[r2SCAN+rVV10] Ag (space group R-3m): unit cell volume (hexagonal axes) = 152.5 Å³, number of atoms in the cell = 9, volume per atom = 16.95 Å³